Computed values

With r2SCAN+rVV10, we obtain for CaAgTaS$_{4}$ (#63) (remark: without LO-TO splitting) an ω$_{max}$(Γ) of 457 cm^-1. With r2SCAN meta-GGA, we obtain for AuIrF$_{6}$ (#2) an Au spin moment magnitude (with SOC) of 0.46 μB. With r2SCAN meta-GGA, we obtain for LiAlCl$_{4}$ (#14) a c$_{v}$ at 298 K of 0.761 J g⁻¹ K⁻¹. With DFT (PBEsol), we obtain for a neutral hydrogen interstitial (H$_{i}$) in TaCo$_{6}$Al (#187) (24 atoms per supercell, pure elements as reference) a defect formation enthalpy ΔH$_{f}$ of -0.40 eV.